Q: What does r2SCAN+rVV10 give for the CrCl3(0001) (R-3)/InGa3N4(010) (Cm) [wurtzite (11-20)] interface?
A: The interface separation energy is 0.29 J m-2, the shortest nearest-neighbor distance across the interface is 3.02 Å and the dipole potential step across the interface is -0.19 eV.